DFT results

r2SCAN meta-GGA gives Sr2Pt3GaGe4 in P-4m2 an unsigned quadrupole coupling constant (QCC) of Ga of 24.9 MHz and a max. NQR freq. (Ga) of 12.5 MHz. WC predicts that Cu2AlNi in #119 has a mean density of states in a window of roughly ±0.2 eV centred on E_F of 0.433 states/eV per atom and a ⟨v_F⟩ of 6.597 10⁵ m/s. DFT (PBEsol) predicts that InLuSe2 in #8 (remark: doubtful: it relaxed to a cell whose proportions differ from the given one's by over 8%) has a lowest q = 0 optical phonon frequency ν_opt (minus sign if imaginary) of 45.70 cm⁻¹. r2SCAN meta-GGA gives MgZn3Se4 in P-43m (at 600 K) a median mean free path Λ of thermal energy carriers of 51 nm, a thermal-conductivity-weighted median phonon group velocity of 2.1 km s⁻¹ and a median relaxation time τ of the heat carriers of 20 ps. r2SCAN+U+rVV10 predicts that MnSrKBr5 in #15 has a volume of 36 Å³ per atom. r2SCAN meta-GGA gives BaCa3F8 in Pm-3m a mean on-site interatomic force constant (IFC) for Ba of 177 N/m, a mean on-site interatomic force constant (IFC) for Ca of 112 N/m and a mean on-site interatomic force constant (IFC) for F of 78 N/m. r2SCAN meta-GGA predicts that GaNi2YSi in #129 has a ρ_a(300 K) of 19 micro-ohm cm and a ρ (I ∥ c) at 300 K of 34 micro-ohm cm. r2SCAN meta-GGA predicts that ZnRhHf4 in #123 has a DOS(E_F) of 0.56 per eV per atom.